Computed values

Calculations on Pd4SnGe3 [Pm] with DFT (r2SCAN) yield a worst-axis ρ$_{0λ}$ of 22.1 ×10⁻¹⁶ Ω m².
Calculations on Be$_{3}$SiAs$_{2}$Te$_{2}$ [#115] (temperature: 300, mass of: Si, mass: 72.6) with Boltzmann equation in r2SCAN+rVV10, with Si's mass set to 72.6 yield a Tr(κ$_{ph}$)/3 at T = 300 K from the phonon Boltzmann equation at the r2SCAN level, with one atomic species assigned a different mass of 55.03 W/mK, a lattice thermal conductivity along the most conductive direction at 300 K (BTE, r2SCAN, atomic mass of one element changed) of 63.58 W/mK, a lattice thermal conductivity along the least conductive direction at 300 K (BTE, r2SCAN, one element's atomic mass modified) of 37.94 W/mK, a ratio of maximum to minimum directional lattice thermal conductivity at 300 K from the Boltzmann transport equation with r2SCAN and an altered atomic mass for one element of 1.68, a direction-averaged κ$_{L}$ at 300 K without isotope scattering (r2SCAN phonon BTE, modified atomic mass for one element) of 69.67 W/mK and a r²SCAN BTE mode-averaged phonon linewidth normalized by frequency at 300 K with mass substitution on one element of 0.20 %.
With DFT (r2SCAN), we obtain for the (11-20) CaMgAu$_{2}$ surface [#166] (7.0 Å film) a specific surface energy of 0.8 J/m².
With r2SCAN+U, we obtain for Zn2WO4 [C2/c] a V$_{zz}$ at the Zn nucleus of -10.6 ×10²¹ V/m², a Zn-site field-gradient asymmetry parameter of 0.30, a magnitude of the Zn quadrupole coupling constant of 31.2 MHz, a frequency of the uppermost Zn NQR line of 9.18 MHz, a V$_{zz}$ at the W nucleus of 17.5 ×10²¹ V/m² and a W-site field-gradient asymmetry parameter of 0.93.
With r2SCAN shifted to the HSE06 gap with spin–orbit coupling, we obtain for Cs$_{3}$Pb$_{2}$I$_{3}$Br$_{4}$ [#71] a calculated onset–gap separation (E$_{onset}$ − E$_{gap}$) of 0.00 eV, a direct absorption onset at α = 10 μm⁻¹ of 2.50 eV, an absorption coefficient at 589 nm from direct transitions of 5.2 per μm and an ideal solar cell efficiency for a 0.5 μm thick absorber with direct absorption only of 30.3 %.
With DFT (r2SCAN), we obtain for Ba3SrTc2N6 [P-3m1] an electron effective mass in the ab plane of 2.3 m₀ and an effective mass of electrons along the crystallographic c axis of 2.8 m₀.
Calculations on Y$_{3}$ScIr$_{4}$ [#123] with DFT (r2SCAN) yield a minimum scandium–iridium bond distance d$_{min}$ of 2.81 Å and a minimum yttrium–iridium bond distance d$_{min}$ of 2.94 Å.
Calculations on C$_{32}$H$_{30}$O$_{8}$S$_{2}$ [#2] (at 1.5 GPa) with M05-2X yield a calculated band-gap energy of 3.3 eV.